Calculated properties

According to r²SCAN+rVV10, monoclinic Rb₃TaO₄ (Cm) has a unit cell volume of 1420 Å³, a number of atoms in the cell of 64 and a volume per atom of 22.18 Å³.
At the r²SCAN level, triclinic GdZrTeI₅ (P1) shows a unit cell volume of 344.1 Å³ and a number of atoms in the cell of 8.
According to LDA, InAl2BAs4 (P3m1) has a unit cell volume (Z = 1) of 170.4 Å³.
At the GGA-PBEsol level, hexagonal CuInBi (P6₃mc) shows a unit cell volume of 139.4 Å³, a number of formula units Z of 2 and a volume per atom of 23.24 Å³.
According to r²SCAN, monoclinic CaCuP₄O₁₂ (C2/c) has a unit cell volume (72 atoms) of 911.5 Å³ and a volume per atom of 12.66 Å³.
At the PET-MAD-S 1.6 (machine-learned potential) level, trigonal Rb₂Pb₂AsBi (P3m1) shows a unit cell volume of 233.6 Å³ and a number of atoms in the cell of 6.
At the r²SCAN+U level, triclinic NaNiHP₂O₇ (P-1) shows a unit cell volume (Z = 2) of 253.4 Å³.
According to rev-vdW-DF2, TiSn2S6 (R-3) has a unit cell volume (hexagonal axes) of 589.8 Å³, a number of formula units Z of 3 and a volume per atom of 21.85 Å³.
At the PET-OMAD-S (machine-learned potential) level, monoclinic Ti₄PbSiN₂ (P2/m) shows a unit cell volume of 108.3 Å³, a number of atoms in the cell of 8 and a volume per atom of 13.54 Å³.
According to GGA-PBEsol, rhombohedral InGaO₂ (R-3m) has a unit cell volume (hexagonal axes, 12 atoms) of 152.2 Å³.
At the LDA level, hexagonal HfZrC₂ (P-6m2) shows a unit cell volume (4 atoms) of 48.70 Å³.
At the GGA-PBEsol level, tetragonal Ta₄AlGe (I422) shows a unit cell volume (12 atoms) of 199.4 Å³.
According to GGA-PBEsol, Na2LiRh3O6 (C2/m) has a unit cell volume (Z = 2) of 247.2 Å³.
According to GGA-PBEsol, rhombohedral Ti₄WC₅ (R-3m) has a unit cell volume (hexagonal axes, Z = 3) of 298.9 Å³.
According to HISS, Ti2TaNbCu8 (C2/m) has a unit cell volume of 320.4 Å³ and a number of formula units Z of 2.
According to GGA-PBEsol, monoclinic Cd₃SbI₃ (Pm) has a unit cell volume of 281.2 Å³ and a number of atoms in the cell of 7.
At the r²SCAN level, monoclinic Ca₂TaN₃ (C2/c) shows a unit cell volume of 367.7 Å³ and a number of formula units Z of 4.
At the r²SCAN level, NbCo4Pt (F-43m) (remark: doubtful) shows a unit cell volume of 301.9 Å³ and a number of formula units Z of 4.
According to r²SCAN, tetragonal K₂TeI₄ (I4/mmm) has a unit cell volume of 631.5 Å³ and a number of atoms in the cell of 14.
According to GGA-PBEsol, monoclinic CaIn₂O₄ (P2₁/m) has a unit cell volume of 197.4 Å³, a number of formula units Z of 2 and a volume per atom of 14.10 Å³.
According to r²SCAN, hexagonal Sr₃Ca₃RhPd₂ (P-62m) has a unit cell volume (Z = 1) of 259.6 Å³ and a volume per atom of 28.84 Å³.
According to LDA, hexagonal Ti₆Al₂C (P-62m) has a unit cell volume of 128.8 Å³ and a number of atoms in the cell of 9.
According to optB86b-vdW, ThZrO2Se2 (P4mm) has a unit cell volume of 102.5 Å³ and a number of atoms in the cell of 6.
At the r²SCAN level, cubic Sr₄Cu (Pm-3m) shows a unit cell volume (Z = 1) of 234.8 Å³.